Calculated properties

According to r2SCAN, rhombohedral SrCmN2 in R-3m, rhombohedral has a μCm of 6.15 Bohr magnetons and a N magnetic moment of -0.36 Bohr magnetons.

At the r2SCAN+rVV10 level, KPbPu2Br8 in P2/m shows a Pu magnetic moment of 5.19 Bohr magnetons.

At the r2SCAN level, tetragonal CrNi5Rh2 in I4/mmm, tetragonal shows a Cr magnetic moment of -2.78 Bohr magnetons and a Rh magnetic moment of 0.74 Bohr magnetons.

At the r2SCAN+U level, rhombohedral K2HgUI6 in R3, rhombohedral shows a U magnetic moment of 2.10 Bohr magnetons.

At the r2SCAN+U level, Fe2ScTiO6 in R3 shows a Ti magnetic moment of 0.04 Bohr magnetons.

At the r2SCAN level, tetragonal Y2ScAu2 in P4/mbm, tetragonal shows an Y magnetic moment of 0.10 Bohr magnetons, a Sc magnetic moment of 0.42 Bohr magnetons and an Au magnetic moment of 0.04 Bohr magnetons.

At the r2SCAN+U level, monoclinic K3SrCe2O6 in C2/m, monoclinic shows a Ce magnetic moment of 0.49 Bohr magnetons.

At the r2SCAN+rVV10 level, Rb2Ce2TiSe6 in C2/m shows a Ce magnetic moment of 0.97 Bohr magnetons and a Ti magnetic moment of 0.08 Bohr magnetons.

According to r2SCAN+U, Cs2PuO2Cl4 in C2/m has a Pu magnetic moment of 1.64 Bohr magnetons and an O magnetic moment of -0.11 Bohr magnetons.

According to r2SCAN, Sc4MgCu in P4/mmm has a Cu magnetic moment of 0.04 Bohr magnetons.

According to r2SCAN, orthorhombic Fe6CoIr5 in Immm, orthorhombic has a Co magnetic moment of 2.10 Bohr magnetons.

At the r2SCAN+rVV10 level, orthorhombic AgPb2NpS5 in Cmc21, orthorhombic shows an Ag magnetic moment of -0.06 Bohr magnetons and a Np magnetic moment of 2.43 Bohr magnetons.

According to r2SCAN, monoclinic LaAm2N3 in C2/m, monoclinic has a La magnetic moment of 0.08 Bohr magnetons.

According to r2SCAN, monoclinic La2UPuN6 in P21/c, monoclinic has a Pu magnetic moment of 1.93 Bohr magnetons.

At the r2SCAN level, monoclinic Ca3NbO6 in P21/c, monoclinic shows a Nb magnetic moment of -0.03 Bohr magnetons.

At the r2SCAN level, cubic CuNi4Se8 in F-43m, cubic shows a Ni magnetic moment of 0.06 Bohr magnetons.

According to r2SCAN+rVV10, EuPSe3 in P21/c has a Eu magnetic moment of 6.87 Bohr magnetons.

According to r2SCAN, tetragonal TaV2Co5 in I4/mmm, tetragonal has a Ta magnetic moment of -0.15 Bohr magnetons and a V magnetic moment of 0.55 Bohr magnetons.

According to r2SCAN, tetragonal Ni2RhCu in I4/mmm, tetragonal has a Ni magnetic moment of 0.79 Bohr magnetons, a Rh magnetic moment of 0.76 Bohr magnetons and a Cu magnetic moment of 0.10 Bohr magnetons.

According to r2SCAN, monoclinic PaTcO5 in C2/c, monoclinic has a Pa magnetic moment of 0.06 Bohr magnetons and a Tc magnetic moment of 1.10 Bohr magnetons.

At the r2SCAN+rVV10 level, tetragonal BaCoGa in P4/nmm, tetragonal shows a Ba magnetic moment of 0.07 Bohr magnetons.

At the r2SCAN+U level, cubic K2FePuO6 in Fm-3m, cubic shows a Fe magnetic moment of 3.92 Bohr magnetons and a Pu magnetic moment of 1.47 Bohr magnetons.

According to r2SCAN+rVV10, rhombohedral Ag2IrCl6 in R-3, rhombohedral has an Ag magnetic moment of 0.10 Bohr magnetons, an Ir magnetic moment of 0.31 Bohr magnetons and a Cl magnetic moment of 0.06 Bohr magnetons.

According to r2SCAN, tetragonal SrY2Ag in P4mm, tetragonal has a Sr magnetic moment of 0.08 Bohr magnetons.